First-principles data

Crystal & Symmetry & Theory & Result \\
\hline
hexagonal Al$_{2}$MgN$_{4}$W & P6$_{3}$/mmc & HSE06 & total magnetic moment per formula unit 0.00 μB \\
orthorhombic B$_{6}$NbTa$_{4}$ & Cmmm & r2SCAN & total magnetization 0.00 μB per formula unit \\